Calculated properties

Q: What does r2SCAN+U give for Fe<sub>2</sub>(C<sub>2</sub>O<sub>4</sub>)(HPO<sub>4</sub>)<sub>2</sub>·4H<sub>2</sub>O in P2<sub>1</sub>/c, No. 14?
A: The unit cell volume (Z = 2) is 620.8 Å³ and the volume per atom is 9.700 Å³.